DFT results

Formula	Symmetry	Method	Result
GaGeMn$_{2}$	I4mm	DFT (r2SCAN)	volume of the unit cell (Z = 2) 126.6 Å³
Ba$_{6}$GeN$_{2}$Te	P$\bar{6}$m2	DFT-PBE	volume of the unit cell 339.0 Å³; number of atoms in the cell 10; volume per atom 33.90 Å³
ordered Sn$_{0.875}$Si$_{0.125}$	P3m1	DFT-PBEsol	volume of the unit cell (8 atoms) 276.6 Å³; volume per atom 34.58 Å³
AlB4N5	I-4m2	GFN1-xTB (tight binding)	volume of the unit cell 138.1 Å³; number of formula units Z 2
AsCs$_{2}$K	P6$_{3}$/mmc	r2SCAN+rVV10	volume of the unit cell 342.9 Å³; number of formula units Z 2
Hf$_{2}$InPd	P4/mmm	PET-OMat-S (machine-learned potential)	volume of the unit cell 79.36 Å³; number of formula units Z 1; volume per atom 19.84 Å³
PbRe$_{47}$	P$\bar{6}$2m	DFT (r2SCAN)	volume of the unit cell 712.3 Å³; number of atoms in the cell 48; volume per atom 14.84 Å³
spinel copper cobalt sulfide	-	DFT (r2SCAN)	volume of the unit cell (Z = 8) 837.1 Å³
N$_{4}$Ta$_{2}$Ti$_{3}$	C2	DFT (r2SCAN)	volume of the unit cell 1162 Å³; number of formula units Z 12; volume per atom 10.76 Å³
BiCs$_{3}$Nb$_{2}$O$_{9}$	P$\bar{3}$m1	optB88-vdW	volume of the unit cell 240.7 Å³; number of atoms in the cell 15
CdHgTe2	R3m	Stillinger-Weber (force field)	volume of the unit cell (hexagonal axes, 12 atoms) 406.1 Å³
ordered Cd$_{0.5}$Zn$_{0.5}$S	P$\bar{6}$m2	DFT (LDA)	volume of the unit cell 184.0 Å³; number of atoms in the cell 8
Ni2CuGe3	Cmmm	DFT (r2SCAN)	volume of the unit cell (12 atoms) 172.8 Å³
AsBaISr	R3m	MACE-MPA-0 (machine-learned potential)	volume of the unit cell (hexagonal axes) 473.6 Å³; number of atoms in the cell 12
Li$_{2}$STe$_{3}$Tl$_{2}$	C2	DFT (r2SCAN)	volume of the unit cell 502.7 Å³; number of formula units Z 2
ordered CdSnAs$_{1.5}$P$_{0.5}$	Fmm2	SevenNet-0 (machine-learned potential)	volume of the unit cell 911.4 Å³; number of atoms in the cell 32